Crystal  Space group  Theory  Result
NbWMoSi6  Fmm2  rev-vdW-DF2  unit cell volume (36 atoms) 505.8 Å³
YZrFe2CGe2  Cm  PET-OMat-S (machine-learned potential)  unit cell volume 213.3 Å³; number of formula units Z 2